According to a learned potential, harmonic, on a structure that the potential relaxed and DFT didn't, As3 Se1 Zr2 [P4mm, #99] has an upper-to-lower edge frequency ratio of the lowest phonon band gap (machine-learning potential, 1 if no gap) of 1, a vibrational zero-point energy calculated with a machine learning force field of 31.4 meV per atom and a harmonic lattice entropy at 298 K from ML force field phonons of 191.4 J/(mol K). According to PET-MAD, harmonic (on a structure that the potential relaxed and DFT didn't), CsVO2F2 [Amm2] has an upper-to-lower edge frequency ratio of the lowest phonon band gap (machine-learning potential, 1 if no gap) of 1.04, a vibrational zero-point energy calculated with a machine learning force field of 59.8 meV per atom, a harmonic lattice entropy at 298 K from ML force field phonons of 159.0 J/(mol K) and a harmonic heat capacity at 298 K by a learned potential of 118.8 J/(mol K). According to a learned potential, harmonic, on a structure that the potential relaxed and DFT didn't, Al2 Li1 Ru1 [Fm-3m, #225] has an upper-to-lower edge frequency ratio of the lowest phonon band gap (machine-learning potential, 1 if no gap) of 1.19, a vibrational zero-point energy calculated with a machine learning force field of 50.1 meV per atom and a harmonic lattice entropy at 298 K from ML force field phonons of 94.8 J/(mol K). According to PET-OMAD, harmonic, on a structure that the potential relaxed and DFT didn't, Ba1 H1 Pb1 Tl1 [P3m1, #156] (element: Ba) has an upper-to-lower edge frequency ratio of the lowest phonon band gap (machine-learning potential, 1 if no gap) of 4.18, a vibrational zero-point energy calculated with a machine learning force field of 38.4 meV per atom, a harmonic lattice entropy at 298 K from ML force field phonons of 176.4 J/(mol K), an average vibrational frequency of Ba from a machine-learning potential of 64 cm^-1 and a force constant averaged over Ba atoms (ML potential) of 39 N/m.